r²SCAN+rVV10 gives PbS (100) with a SrMg₂N₂ (0001) overlayer a work of separation W_sep of 0.78 J m⁻², a shortest interfacial contact distance of 2.39 Å and an interface dipole potential of -0.80 eV. r²SCAN+rVV10 gives NaI (110) with a BiOF (001) overlayer a work of separation W_sep of 0.40 J m⁻², a shortest interfacial contact distance of 2.23 Å and an interface dipole potential of -0.21 eV. r²SCAN+rVV10 predicts that the interface between Ag (001) and HfO₂ (111) (baddeleyite structure) (remark: this method failed a lab check: a work of adhesion's change between two substrates) has a work of separation W_sep of 0.72 J m⁻², a work of adhesion (capped at twice the metal surface energy) of 0.72 J m⁻² and an angle of contact of 116 deg. r²SCAN+rVV10 gives AlInN₂ (010) [wurtzite (10-10)] with a LaCu₂ (101̄1) overlayer (remark: this method failed a lab check: work of separation) a work of separation W_sep of 2.84 J m⁻². r²SCAN+rVV10 predicts that Pa-3 RuS2(100) on P4mm PbTiO3(100) has a work of separation W_sep of 0.99 J m⁻², a shortest interfacial contact distance of 2.55 Å and an interface dipole potential of -0.49 eV. r²SCAN+rVV10 predicts that P63/mmc InGaO3(10-10) on R3m ZrCl2(0001) has a work of separation W_sep of 0.31 J m⁻², a shortest interfacial contact distance of 2.96 Å and an interface dipole potential of 0.55 eV. r²SCAN+rVV10 predicts that AlGa₃N₄ (010) [wurtzite (11-20)] with an InPO₄ (011) overlayer has a work of separation W_sep of 1.35 J m⁻² and a shortest interfacial contact distance of 1.82 Å. r²SCAN+rVV10 predicts that P-4m2 AlInAs2(001) [zincblende (100)] on C2/m GaTe(20-1) has a work of separation W_sep of 0.218 J m⁻², a shortest interfacial contact distance of 3.34 Å and an interface dipole potential of 0.379 eV. r²SCAN+rVV10 predicts that P63/mmc MgMoN2(0001) on Pna21 LiB3O5(100) has a work of separation W_sep of 1.90 J m⁻², a shortest interfacial contact distance of 1.40 Å and an interface dipole potential of 0.25 eV. r²SCAN+rVV10 gives TiSi₂ (010) [Cmcm] with a Co₂FeAl (100) overlayer a work of separation W_sep of 4.68 J m⁻², a shortest interfacial contact distance of 2.16 Å and a contact potential of -1.09 eV. r²SCAN+rVV10 gives P42/nmc HfO2(100) on F-43m BP(110) a work of separation W_sep of 1.42 J m⁻², a shortest interfacial contact distance of 1.39 Å and an interface dipole potential of -1.65 eV. r²SCAN+rVV10 gives rhombohedral LaAlO₃ (112̄0) with a Lu₂WO₆ (001) overlayer a work of separation W_sep of 2.17 J m⁻², a shortest interfacial contact distance of 1.92 Å and an interface dipole potential of -0.53 eV.